## C₆H₄S₄ [P2₁/c, #14]
HSE results
calculated Eg^dir: 2.16 eV
calculated electronic band gap Eg with SOC included: 2.16 eV

## cubic BAs [F-43m]
r²SCAN results
calculated Eg^dir: 3.44 eV
observed: smallest direct gap 4.12 eV (298 K, ellipsometry)